Simulation summary

LiSrNb₂O₆F in I4̄m2, tetragonal
functional: DFT (r2SCAN)
number of 4d electrons per niobium atom in filled states: 2.5
centre of gravity of the occupied Nb 4d states with respect to the top of the valence band: -3.83 eV
number of 2p electrons per oxygen atom in filled states: 4.9
centre of gravity of the occupied O 2p states with respect to the top of the valence band: -2.42 eV
number of 2p electrons per fluorine atom in filled states: 5.7
centre of gravity of the occupied F 2p states with respect to the top of the valence band: -4.09 eV

phenakite (beryllium silicate)
functional: RPBE
K0: 166 GPa
expt.: bulk modulus 201 GPa (phenakite, high-pressure diffraction)

TaN(110) contact to single-layer SnSe₂
functional: r2SCAN+rVV10
remark: the sheet didn't stay whole
unrelaxed separation energy per unit area: 5.972 J/m^2
interface distance d: 2.213 Å
WF of the contact: 4.420 eV
vacuum-level shift ΔE_vac upon sheet adsorption: 0.718 eV

SrSb₂SnO₆ in R3, rhombohedral, at 4 GPa
functional: HSE06+BSE
ground-state direct-exciton binding energy: 0.590 eV
photon energy of the first optically allowed exciton resonance: 3.268 eV
n_BSE(589 nm): 2.417

Lu3AgO6 in P2/m
functional: DFT (r2SCAN)
lowest optical-branch frequency at the BZ center (negative for an imaginary mode): -160.1 cm^-1

Rh3PtSn4 in Pm
functional: DFT (r2SCAN)
stiffness coefficient c11: 252 GPa
stiffness coefficient c12: 131 GPa
stiffness coefficient c13: 114 GPa
stiffness coefficient c22: 158 GPa
stiffness coefficient c23: 99.5 GPa
stiffness coefficient c33: 125 GPa

RbRhIO₆ in P312, trigonal
functional: DFT (r2SCAN)
conduction-band effective mass: 6.10 mₑ

3R-MoSe2 in R3m, -1.6% uniaxial strain along [0001]
functional: r2SCAN+D3(BJ)
cell parameter a: 3.309 Å
c lattice constant: 19.14 Å
D_calc: 6.968 g/cm^3
mean NN distance: 2.525 Å
shortest bond length from Se to its first coordination sphere: 2.525 Å
longest Se bond length in the first coordination shell: 2.526 Å
expt.: unstrained MoSe2 (2H, P63/mmc): density 6.9 g/cm³; unstrained MoSe2 (3R, R3m): a = 3.292, c = 19.392 Å

MgCoCr₄O₈ in I4̄m2, tetragonal, at 300 K
functional: r2SCAN+U
cubic anharmonic force as a percentage of the harmonic force at classical thermal displacements: 15
4ph percentage of the scattering rate of heat-carrying modes: 3
percentage contribution of tunneling to thermal conductivity: 0.00

Ba2MgSb2 in Ibam, at 300 K
functional: r2SCAN+rVV10
Λ_median of heat-carrying phonons: 17 nm
median phonon group velocity (heat-carrying modes): 1.6 km/s
thermal-conductivity-weighted median phonon lifetime: 9.9 ps

La₂CoAlO₆ in R3̄, rhombohedral, at 300 K
functional: r2SCAN+U
50% thermal conductivity accumulation frequency: 112 cm^-1
90% thermal conductivity accumulation frequency: 369 cm^-1

glassy Si₀.₉₂₉H₀.₀₇₁ (2.4 g/cm3)
functional: r2SCAN+rVV10
remark: a learned potential made the glass
specific heat capacity in the harmonic approximation at 500 K: 0.853 J/g·K
specific heat capacity in the harmonic approximation at 600 K: 0.878 J/g·K

ordered MgGeSe₁.₅Te₁.₅ in Cm, monoclinic
functional: WC
mean density of states in a window of roughly ±0.4 eV centred on EF: 0.185 states/eV per atom

LaAu2Pb2 in I4/mmm
functional: hybrid DFT (HSE06)
remark: without LO-TO splitting
highest optical phonon frequency at Γ: 142 cm^-1

BiInSe2 in R3m, holes
functional: HSE06 + SOC
maximum S²σ/τ at 300 K for abs(S) ≥ 100 μV/K: 16 ×10¹⁰ W/(m K² s)

Cu₁₃Al₃ in Amm2, orthorhombic
functional: DFT (r2SCAN)
colour parameter L*: 83
CIELAB red-green coordinate a*: 13
color parameter b*: 10
C* (CIELAB color): 16

BiSb₃S₃Te₃ in Pm, monoclinic, 2D sheet, 1 layer
functional: revTPSS
remark: doubtful
surface IP: 5.2 eV

YBi₃Ru₄O₁₄ in R3̄m, rhombohedral
functional: DFT (r2SCAN)
yttrium 4d density of states at the Fermi energy per eV per yttrium atom: 0.024
bismuth 6s density of states at the Fermi energy per eV per bismuth atom: 0.029
bismuth 6p density of states at the Fermi energy per eV per bismuth atom: 0.062
ruthenium 4d density of states at the Fermi energy per eV per ruthenium atom: 0.96
oxygen 2p density of states at the Fermi energy per eV per oxygen atom: 0.10

ordered LaIn₀.₂Al₀.₈ in P4/mmm, tetragonal
functional: DFT (r2SCAN)
unscreened Drude plasma frequency ħω_p: 2.91 eV
lowest principal unscreened plasma frequency: 2.60 eV
lowest-energy plasmon: 11.89 eV
LSPR quality factor −ε′/ε″ (λ = 633 nm): 0.20
solar absorptivity of the opaque material: 38 %
VLT (10 nm film): 19 %

Ag2GeTeS2 in No. 44, holmium substitutional on silver, in the growth environment that most promotes this defect
functional: r2SCAN+rVV10 with HSE06 band edges
remark: further charges may be stable
formation energy with the Fermi level at midgap: 1.93 eV

Zr₂ReTe₆ in C2/m, monoclinic
functional: rev-vdW-DF2
mean density of states in a window of roughly ±0.2 eV centred on EF: 0.694 states/eV per atom

fresnoite-type (NH₄)₂V₃O₈
functional: r2SCAN+U+rVV10
hull distance: 35 meV atom⁻¹
D_calc: 2.46 g/cm^3

Sc₂CoNiAl₄ in Amm2, orthorhombic
functional: DFT (r2SCAN)
unscreened Drude plasma frequency ħω_p: 3.91 eV
lowest principal unscreened plasma frequency: 3.24 eV
lowest-energy plasmon: 15.88 eV
LSPR quality factor −ε′/ε″ (λ = 633 nm): 0.04
solar absorptivity of the opaque material: 43 %
VLT (10 nm film): 24 %

IrPdP in P4/nmm, tetragonal
functional: DFT (r2SCAN)
density of states at the Fermi level: 0.16 per eV per atom